optB86b-vdW run on LiSb2Te4 in R-3m finished: unit cell volume (hexagonal axes) = 621.0 Å³, number of formula units Z = 3
hybrid DFT (HSE06) run on cubic Na2CaGe in Fm-3m, #225 finished: unit cell volume = 387.4 Å³, number of formula units Z = 4, volume per atom = 24.21 Å³
DFT (r2SCAN) run on orthorhombic Y6Rh2Al in Immm, #71 finished: unit cell volume = 925.2 Å³, number of formula units Z = 4, volume per atom = 25.70 Å³
DFT (r2SCAN) run on cubic Mg11Rh2 in I-43m, #217 finished: unit cell volume = 1005 Å³, number of atoms in the cell = 52
DFT (LDA) run on orthorhombic GeTe2 (germanium ditelluride) in Pbcn, #60 finished: unit cell volume = 338.5 Å³, number of formula units Z = 4
r2SCAN+rVV10+SOC run on AlOBr in Pmmn finished: unit cell volume (Z = 2) = 98.33 Å³
DFT (r2SCAN) run on BaCu2Se2 in P-3m1 finished: unit cell volume = 113.5 Å³, number of formula units Z = 1
r2SCAN+U run on CuZnVO4 in R-3 finished: unit cell volume (hexagonal axes) = 1685 Å³, number of formula units Z = 18
DFT-PBEsol run on MgZn3O4 in Cc finished: unit cell volume = 379.3 Å³, number of atoms in the cell = 32, volume per atom = 11.85 Å³
DFT-PBE run on monoclinic BaPd2As2 in C2/m, #12 finished: unit cell volume = 219.5 Å³, number of atoms in the cell = 10
DFT (r2SCAN) run on trigonal BaPdTeO6 in P312, #149 finished: unit cell volume = 137.9 Å³, number of atoms in the cell = 9
DFT (r2SCAN) run on tetragonal SrMnN in P4/nmm, #129 finished: unit cell volume (6 atoms) = 111.3 Å³, volume per atom = 18.55 Å³
DFT (LDA) run on rhombohedral Cd2STe in R3m, #160 finished: unit cell volume (hexagonal axes) = 345.2 Å³, number of formula units Z = 3, volume per atom = 28.76 Å³
PET-OMAD-S (machine-learned potential) run on orthorhombic TiMoRuIr5 in Pmm2, #25 finished: unit cell volume = 112.6 Å³, number of formula units Z = 1
DFT-PBEsol run on orthorhombic Ti3Mo3Al2 in Pmm2, #25 finished: unit cell volume = 122.7 Å³, number of formula units Z = 1
HSEsol run on cubic Ag2MoO4 (silver orthomolybdate) in Fd-3m, #227 finished: unit cell volume = 786.8 Å³, number of atoms in the cell = 56
DFT (r2SCAN) run on monoclinic Ti2HfMoC4 in C2/m, #12 finished: unit cell volume = 171.7 Å³, number of formula units Z = 2, volume per atom = 10.73 Å³
optB88-vdW run on Sn2ZrNbO6 in Pmm2 finished: unit cell volume (10 atoms) = 144.1 Å³
DFT-PBEsol run on orthorhombic La2Ga2O2Se3S in Pmc21, #26 finished: unit cell volume (Z = 2) = 387.0 Å³
PET-OMat-S+D3(BJ) (machine-learned potential) run on Cu2ZnGeTe4 in I-42m finished: unit cell volume (16 atoms) = 427.7 Å³, volume per atom = 26.73 Å³
HISS run on Mg2AlNbO6 in R3 finished: unit cell volume (hexagonal axes) = 297.1 Å³, number of formula units Z = 3, volume per atom = 9.902 Å³
DFT-PBE run on α-arsenic finished: unit cell volume (hexagonal axes, 6 atoms) = 135.6 Å³
DFT (r2SCAN) run on MgWRh2 in P4/mmm finished: unit cell volume (Z = 1) = 59.05 Å³
DFT (r2SCAN) run on orthorhombic Na2CaCl4 in Imma, #74 finished: unit cell volume = 764.4 Å³, number of formula units Z = 4